Calculated properties

Q: What does r²SCAN+rVV10 give for Sb2Se [C2/m]?
A: The energy above hull is 75 meV/atom, the cohesive energy is 2.85 eV/atom, the states at Fermi level is 0.32 per eV per atom, the unenhanced Sommerfeld coefficient is 2.25 mJ/(mol K²), the density is 6.52 g/cm³ and the formation energy with spin-orbit coupling is -0.081 eV/atom.

Task: estimate the r2SCAN result for TiNi2Ru [P4/mmm].
Answer: energy above hull 70 meV/atom, cohesive energy 5.45 eV/atom, states at Fermi level 0.66 per eV per atom, unenhanced Sommerfeld coefficient 6.20 mJ/(mol K²) and density 8.94 g/cm³